Computed values

Compound, Space group, Theory, Remark, Result
trigonal TaNb3S4Se4, P3m1, PBE+D3(BJ), -, volume of the conventional unit cell 239.5 Å³; number of formula units Z 1
RhIn2, Fm-3m, r²SCAN, -, volume of the conventional unit cell (12 atoms) 252.5 Å³
Ta3Ir4Al, P4/mmm, PBEsol, -, volume of the conventional unit cell 120.6 Å³; number of formula units Z 1
cubic ScPb2TaO6, Fm-3m, LDA, -, volume of the conventional unit cell (Z = 4) 518.3 Å³
zeta-phase Ta4C3, -, r²SCAN, -, volume of the conventional unit cell (hexagonal axes) 257.7 Å³; number of formula units Z 3
trigonal RhNi2Te6, P-31m, r²SCAN, -, volume of the conventional unit cell 217.6 Å³; number of formula units Z 1; volume per atom 24.18 Å³
trigonal Pd2Au7, P-31m, r²SCAN, -, volume of the conventional unit cell 152.2 Å³; number of atoms in the cell 9
hexagonal MnIr3, P6_3/mmc, PBEsol, not the ground state, volume of the conventional unit cell (Z = 2) 106.7 Å³
trigonal In3Al5P8, P3m1, r²SCAN, -, volume of the conventional unit cell (16 atoms) 357.6 Å³; volume per atom 22.35 Å³
orthorhombic V2AsP, Amm2, PBEsol, -, volume of the conventional unit cell 333.0 Å³; number of formula units Z 6
ScYAsSb, R3m, HSE06, -, volume of the conventional unit cell (hexagonal axes) 297.9 Å³; number of atoms in the cell 12; volume per atom 24.82 Å³
orthorhombic Li3OsO4, Cmmm, r²SCAN, -, volume of the conventional unit cell 138.4 Å³; number of atoms in the cell 16
tetragonal Sn5C4Ge, I-4m2, HSE06, -, volume of the conventional unit cell 360.0 Å³; number of formula units Z 2
tetragonal Mn4OF6, P4_2/nmc, HSE06, -, volume of the conventional unit cell 266.2 Å³; number of formula units Z 2
trigonal CaPtWO6, P312, LDA, -, volume of the conventional unit cell 112.1 Å³; number of atoms in the cell 9
monoclinic ZrSiO4, P2, r²SCAN, -, volume of the conventional unit cell 280.2 Å³; number of atoms in the cell 18
cubic Ga4P3As, P-43m, r²SCAN, -, volume of the conventional unit cell (8 atoms) 166.6 Å³
P3-NaCoO2, -, PBE, -, "volume of the conventional unit cell (hexagonal axes, Z = 3) 118.7 Å³"
cubic V3Al2C, P4_132, r²SCAN, -, volume of the conventional unit cell 292.6 Å³; number of atoms in the cell 24
tetragonal AgInSn5, P4/mmm, HSE06, -, volume of the conventional unit cell 191.6 Å³; number of formula units Z 1; volume per atom 27.37 Å³
Hf4Zr3Ti3CuRh, R3m, PET-OMAD-S (machine-learned potential), -, "volume of the conventional unit cell (hexagonal axes, Z = 3) 683.0 Å³; volume per atom 18.97 Å³"
tetragonal RhAsO4, I4_1md, r²SCAN, -, volume of the conventional unit cell (Z = 4) 239.8 Å³
tetragonal Ti4Pd4Zn, I4/mmm, r²SCAN, -, volume of the conventional unit cell (18 atoms) 274.7 Å³
orthorhombic La3AcO4Cl4, Pmm2, r²SCAN, -, volume of the conventional unit cell 241.7 Å³; number of formula units Z 1
rhombohedral Ga3AlN3P, R3m, PBEsol, -, "volume of the conventional unit cell (hexagonal axes, Z = 3) 315.3 Å³"
monoclinic Sr2CuGe2O7, C2/c, r²SCAN, -, volume of the conventional unit cell (48 atoms) 677.8 Å³
monoclinic La2Ir2Ge, C2/c, r²SCAN, -, volume of the conventional unit cell (20 atoms) 441.6 Å³
orthorhombic HfCrSi, Pnma, SevenNet-l3i5 (machine-learned potential), -, volume of the conventional unit cell 184.1 Å³; number of atoms in the cell 12
monoclinic Sr5Ge2N6, C2/c, r²SCAN, -, volume of the conventional unit cell 910.0 Å³; number of formula units Z 4
Y2AgCd, P4/mmm, r²SCAN, -, volume of the conventional unit cell 99.80 Å³; number of formula units Z 1
cubic W6AlSi, Pm-3, PBE, -, volume of the conventional unit cell 123.0 Å³; number of atoms in the cell 8
monoclinic AlIn2P2As, Cm, PET-MAD-S 1.6+D3(BJ) (machine-learned potential), -, volume of the conventional unit cell 584.8 Å³; number of atoms in the cell 24; volume per atom 24.37 Å³